[r²SCAN+D3(BJ)] La2TeSeS in P2/m: ω_max(Γ) of the simulation cell = 219.0 cm^-1, ΔE_mix vs. R-3m La2Te2S and R-3m La2Se2S = 1.795 meV atom⁻¹
[SevenNet-0 (machine-learned potential)] CsRbAu2H6 in I-4m2: ω_max(Γ) of the simulation cell = 1735 cm^-1